First-principles data

crystal & space group & functional & result \\
\hline
NaCa2GdFe4Ti8O24 & Pmm2 & r2SCAN+U & energy relative to the most stable decomposition products 13 meV/atom \\
Mg$_{14}$Ti$_{7}$O$_{12}$N$_{9}$ & P$\bar{3}$m1 & DFT (r2SCAN) & energy relative to the most stable decomposition products 7 meV/atom; electronic density of states at the Fermi level N(E$_{F}$) 0.11 per eV per atom \\